{"compound": "Ca₂Pd₂In", "space_group": "C2/c", "method": "r2SCAN", "calcium electric field gradient (Vzz) [×10²¹ V/m²]": 1.94, "asymmetry parameter of the electric field gradient at Ca": 0.91, "Ca NQCC (absolute value) [MHz]": 1.91, "highest ν_NQR(Ca) [MHz]": 0.373, "indium electric field gradient (Vzz) [×10²¹ V/m²]": -6.91, "asymmetry parameter of the electric field gradient at In": 0.14}
{"compound": "K₂PrCl₅", "space_group": "Pnma", "method": "HSE06", "remark": "4f levels left out", "calculated Eg [eV]": 6.07}
{"compound": "glassy 75.7SiO₂-18.3Al₂O₃-5.9MgO (mol%)", "method": "r²SCAN+rVV10", "remark": "a learned potential made the glass", "density (d) [g/cm³]": 2.470, "Young's modulus of elasticity [GPa]": 80.656, "mean cationic coordination number ⟨CN⟩": 4.112, "average nearest-neighbor bond length [angstrom]": 1.698, "E_form [eV atom⁻¹]": -2.993}
{"compound": "Cr₅MnCo₆", "space_group": "Cmmm", "method": "r2SCAN", "manganese electric field gradient (Vzz) [×10²¹ V/m²]": -0.17, "asymmetry parameter of the electric field gradient at Mn": 0.92, "Mn NQCC (absolute value) [MHz]": 1.35, "highest ν_NQR(Mn) [MHz]": 0.361}